{"compound": "AgFeF5", "space_group": "C2/m", "method": "hybrid DFT (HSE06)", "magnetic moment [μB per atom]": 0.00}
{"compound": "Zr4PdAg", "space_group": "P4/mmm", "method": "SevenNet-l3i5 (machine-learned potential)", "bulk modulus [GPa]": 104}
{"compound": "YRhIn", "space_group": "P-62m", "system": "(0001)-oriented surface, Y3Rh termination above Rh2In3", "method": "DFT (r2SCAN)", "work function [eV]": 3.22}
{"compound": "M-niobium pentoxide", "system": "neutral O vacancy defect, 8h site at (0.07, 0.07, 0), O-rich conditions", "method": "DFT (r2SCAN)", "unrelaxed formation energy [eV]": 5.80, "change of net moment [μB]": 0.0}
{"compound": "AgGa2PSe2", "space_group": "I-4m2", "method": "PET-OMAD-S (machine-learned potential)", "volume [Å³ per atom]": 22.8}
{"compound": "BiSbO4", "space_group": "Cmc21", "method": "DFT (r2SCAN)", "lowest optical phonon at the zone centre (negative if imaginary) [cm⁻¹]": 48.58, "mean electronic relative permittivity": 4.966, "long-wavelength refractive index (mean over directions)": 2.228}
{"compound": "TaV6Al", "space_group": "Amm2", "method": "DFT (r2SCAN)", "resistivity times mean free path along worst axis [×10⁻¹⁶ Ω m²]": 19.1}
{"compound": "Ta2Al3", "space_group": "C2/m", "method": "DFT (r2SCAN)", "calculated band gap [eV]": 0.00}
{"compound": "magnesium germanium phosphide", "space_group": "I-42d", "system": "Tl replacing Mg", "method": "r2SCAN, against HSE06's band edges", "defect's donor level, below the conduction-band bottom [eV]": 0.36, "defect's deepest level, from the nearer band edge [eV]": 0.36}
{"compound": "CaO3", "space_group": "Aea2", "method": "r2SCAN+rVV10", "magnetic moment [μB per atom]": 0.00}
{"compound": "ZrPtNi3Pd", "space_group": "R3m", "method": "DFT (r2SCAN)", "remark": "doubtful: the cell and its end members may not have kept one structure", "energy of mixing from ZrPtNi4 and ZrPtPd4 in the F-43m structure [meV/atom]": 19.10}
{"compound": "CdF2 (111)/BiO2 (001), fit 2", "method": "r2SCAN+rVV10 with HSE06 band edges", "valence offset (film less substrate) [eV]": -1.65, "conduction offset (film less substrate) [eV]": 1.26}